First-principles data

We ran DFT-LDA on LiLuNiSn (space group F4̄3m, cubic) (ε_biax = -2% in the (001) plane) and found that its E_strained − E_unstrained is 8.172 meV per atom and its direction-averaged in-plane stress σip (positive for tension) is -4.338 GPa.